Within r2SCAN meta-GGA, K4Ta3BiO12 (Im-3m, no. 229) is found to have a unit-cell volume of 525.4 Å³ and a number of formula units Z of 2.
CaTiPt2Ga (I-4m2) was studied in DFT (PBEsol), where its volume of the unit cell (Z = 2) equals 187.6 Å³.
Within SevenNet-l3i5 (machine-learned potential), SrPbTi2O6 (I-42m) is found to have a volume of the conventional unit cell of 247.3 Å³ and a number of atoms in the cell of 20.
NaSi3As3 (Pbam, no. 55) was studied in r2SCAN meta-GGA, where its volume of the unit cell equals 661.9 Å³ and its number of atoms in the cell equals 28.
Within MACE-MPA-0 (machine-learned potential), BaPdP (I4_1md, no. 109) is found to have a unit cell volume of 294.3 Å³ and a number of formula units Z of 4.
Within r2SCAN meta-GGA, Zr3TaSi2 (P-3m1) is found to have a cell volume of 109.8 Å³ and a number of atoms in the cell of 6.
Within HSE06 hybrid DFT, Cu2ZnGeO4 (I-42d) is found to have a unit-cell volume of 449.6 Å³, a number of formula units Z of 4 and a volume per atom of 14.05 Å³.
LaFe4Al8 (I4/mmm, no. 139) was studied in r2SCAN meta-GGA, where its conventional cell volume (Z = 2) equals 397.3 Å³.